First-principles data

## CuInTe2 (I-42d)
BEEF-vdW results
unit-cell volume: 514.5 Å³
number of atoms in the cell: 16

## wurtzite HgSe
LDA results
unit cell volume: 111.9 Å³
number of atoms in the cell: 4